Mn3PtRh2 in P-3m1, #164 by HSE (remark: other calculations of this phase find no net moment) → total magnetic moment per formula unit 14.28 μB
Bi2Fe2O7 in P1, #1 by r2SCAN+U (remark: the magnetic order is undecided) → magnetic moment 8.00 μB/formula unit
CoMn3Si4 in R3, #146 by r²SCAN → net moment per formula unit 6.27 μB
CaO6Sc2Zr in R3, #146 by r²SCAN → magnetic moment 0.00 μB per formula unit
KTe2V in R-3m, #166 by GGA-PBE → magnetic moment per formula unit 2.0 μB
TaCo4Ge4 in P63mc by r²SCAN (remark: the magnetic order is undecided) → net moment 1.91 μB/formula unit
UGeTe in I4/mmm by HSE (remark: other calculations of this phase find no net moment) → magnetic moment 2.05 μB/formula unit
Ni2GeO4 in Pnma by r2SCAN+U → magnetic moment 0.00 μB per formula unit
NiO4PtZn in Imma, #74 by r2SCAN+U → total spin moment 0.00 μB/formula unit
AlFe2Mn in P4/mmm, #123 by HSE → net magnetic moment 9.55 μB per formula unit
corundum-type divanadium trioxide by HSE12s (remark: other calculations of this phase find no net moment) → magnetic moment 4.0 μB/formula unit
Ga4O7Ra in P63/m, #176 by r²SCAN → total magnetic moment per formula unit 0.00 μB
dicobalt arsenide in P4/nmm, #129 by GGA-PBEsol (remark: other calculations of this phase find no net moment) → total magnetic moment 0.74 μB per formula unit
Cu3KO2 in R-3m, #166 by r²SCAN → magnetic moment per formula unit 0.00 μB
F9Mn2O2 in C2/c, #15 by r2SCAN+U+rVV10 → M_tot 0.00 μB per formula unit
Li4Mo4N16Re3Ta3 in Amm2, #38 by r²SCAN → net magnetic moment 0.00 μB/formula unit